DFT results

## wurtzite GaN (P6$_3$mc, no. 186), ε = +2.4% along [11$\bar{2}$0], all other strain components zero
HSE06 results
calculated VBM–CBM gap: 3.03 eV
experiment: unstrained GaN (wurtzite, P63mc): band gap = 3.4 eV (at Γ)

## Ni2MnSeS2 (P63/mmc)
r²SCAN results
calculated VBM–CBM gap: 0.56 eV

## AgAl5 (Pmmm)
PBEsol results
calculated VBM–CBM gap: 0.00 eV

## Sr4Ta2O9 (P-3c1)
HSE06 results
calculated VBM–CBM gap: 5.78 eV
experiment: Sr4Ta2O9 (cubic): band gap = 4.81 eV (powder)

## NaGaAsH (P3m1, no. 156)
HSE06 results
calculated VBM–CBM gap: 2.18 eV

## Ca$_4$OS$_3$ (Pmn2$_1$, no. 31)
PBE0 results
calculated VBM–CBM gap: 4.58 eV

## Sc$_3$Br$_7$Cl (Cm, no. 8)
r2SCAN+rVV10 results
calculated VBM–CBM gap: 0.00 eV

## KSmTe$_2$ (potassium samarium telluride) (R$\bar{3}$m, no. 166)
r2SCAN+rVV10 results
remark: 4f levels left out
calculated VBM–CBM gap: 1.50 eV

## SnS$_2$ (tin sulfide) (R$\bar{3}$m, no. 166)
TASK results
calculated VBM–CBM gap: 2.16 eV
experiment: SnS2 (berndtite, P-3m1): band gap = 2.1 eV

## Mo-Pt-Mn compound Mo$_5$Pt$_4$Mn (P4/mmm, no. 123)
BEEF-vdW results
calculated VBM–CBM gap: 0.00 eV

## Ca$_2$BiAlO$_6$ (calcium bismuth aluminum oxide) (P2$_1$/c, no. 14)
HSE06 results
calculated VBM–CBM gap: 3.23 eV

## CuAuCdGeS$_3$Te (P1, no. 1), 1 GPa
optPBE-vdW results
remark: doubtful: the gap is so narrow that the bands may be crossed or inverted
calculated VBM–CBM gap: 0.09 eV

## EuNp(PO$_4$)$_2$ (P$\bar{1}$, no. 2)
r²SCAN results
calculated VBM–CBM gap: 0.00 eV

## Zr4BN3 (Pm-3m)
LDA+SOC results
calculated VBM–CBM gap: 0.00 eV

## Tl$_3$Bi(AsO$_4$)$_2$ (P$\bar{3}$m1, no. 164)
HSE06 results
calculated VBM–CBM gap: 3.76 eV

## Al$_8$Sb$_5$As$_3$ (R3, no. 146)
HSE06 results
calculated VBM–CBM gap: 0.45 eV

## Ta$_2$WMoC$_4$ (tantalum tungsten molybdenum carbide) (P3m1, no. 156)
HSE06 results
calculated VBM–CBM gap: 0.00 eV

## RbCuAmS3 (Cmcm)
r2SCAN+rVV10 results
calculated VBM–CBM gap: 0.00 eV

## Bi$_3$ScO$_6$ (bismuth scandium oxide) (R$\bar{3}$, no. 148)
GW (G0W0 from r2SCAN) results
calculated VBM–CBM gap: 3.71 eV

## AgSbSe$_2$ (I4$_1$/amd, no. 141)
HSE06 results
calculated VBM–CBM gap: 0.00 eV
experiment: AgSbSe2 (Fm-3m): band gap = 0.58 eV (298 K)

## Al$_2$VO$_5$ (aluminum vanadium oxide) (C2/c, no. 15)
r2SCAN+U results
calculated VBM–CBM gap: 1.70 eV

## CaSiF6 (P42/mcm)
HSE06 results
calculated VBM–CBM gap: 9.99 eV

## SrYAuS$_3$ (strontium yttrium gold sulfide) (Cmcm, no. 63)
DD-r2SCANH+SOC results
calculated VBM–CBM gap: 2.90 eV

## PbMgIn2Br6 (R3)
HSE06 results
calculated VBM–CBM gap: 3.47 eV

## Rb5LiO6 (Imm2)
r²SCAN results
calculated VBM–CBM gap: 2.41 eV

## Y-Sc-Pd-Sn compound YSc$_3$Pd$_8$Sn$_4$ (R$\bar{3}$m, no. 166)
r²SCAN results
calculated VBM–CBM gap: 0.00 eV

## WOBr$_4$ (I4/m, no. 87)
HSE06 results
calculated VBM–CBM gap: 1.72 eV

## Ta-V-W compound Ta$_4$VW$_5$ (P4/mmm, no. 123)
r²SCAN results
calculated VBM–CBM gap: 0.00 eV

## B$_2$NP (Pmc2$_1$, no. 26), biaxially strained by -2.4% in the (100) plane
HSE06 results
calculated VBM–CBM gap: 1.68 eV

## NaCaSmBr6 (P-31c)
HSE06 results
remark: 4f levels left out
calculated VBM–CBM gap: 5.13 eV

## ZrRh2 (Pnma), (100) surface, 8.3 Å film
HSE06 results
calculated VBM–CBM gap: 0.00 eV

## Y$_3$NiGa$_3$Si$_2$ (yttrium nickel gallium silicide) (P$\bar{6}$2m, no. 189), (10$\bar{1}$0) facet, 11.8 Å thin film
PBEsol results
calculated VBM–CBM gap: 0.00 eV